Au3Ag4 (Immm, orthorhombic) by PBEsol → unit cell volume (14 atoms) 234.7 Å³
1T-hafnium disulfide (P-3m1, trigonal) by LDA → unit cell volume 60.79 Å³, number of formula units Z 1
ScAgSn (F-43m) by r²SCAN → unit cell volume (Z = 4) 272.8 Å³, volume per atom 22.74 Å³
HfTa5Nb6 (Immm, orthorhombic) by r²SCAN → unit cell volume (Z = 2) 440.2 Å³
MgCd2Cl6 (C2/m) by r2SCAN+rVV10 → unit cell volume (Z = 2) 430.4 Å³, volume per atom 23.91 Å³
YNiMn (Pmma, orthorhombic) by HSE06 → unit cell volume (6 atoms) 104.7 Å³
Ti2Mo6Al (P-3m1, trigonal) by r²SCAN → unit cell volume 140.1 Å³, number of atoms in the cell 9
MoHfP2 (P-3m1, trigonal) by PET-OMat-S (machine-learned potential) → unit cell volume (4 atoms) 64.53 Å³
hexagonal hafnium diboride by MACE-MPA-0 (machine-learned potential) → unit cell volume 29.95 Å³, number of atoms in the cell 3, volume per atom 9.985 Å³
NiCr(BO3)2 (R-3, rhombohedral) by r2SCAN+U → unit cell volume (hexagonal axes, 30 atoms) 259.5 Å³
AuGe15Te8Se8 (P1, triclinic) by r²SCAN → unit cell volume (Z = 1) 840.6 Å³
Pd2CuSn (Pmmn, orthorhombic) by PBEsol → unit cell volume 120.6 Å³, number of formula units Z 2
Co2FeAl4 (I4mm, tetragonal) by PBEsol → unit cell volume 179.3 Å³, number of atoms in the cell 14
GaSi3 (Fm-3m, cubic) by PBE → unit cell volume 250.5 Å³, number of atoms in the cell 16
ZnCr2TiO6 (R3, rhombohedral) by r2SCAN+U → unit cell volume (hexagonal axes) 300.9 Å³, number of atoms in the cell 30
B7NAs6 (I-4m2, tetragonal) by GFN1-xTB (tight binding) → unit cell volume 337.2 Å³, number of atoms in the cell 28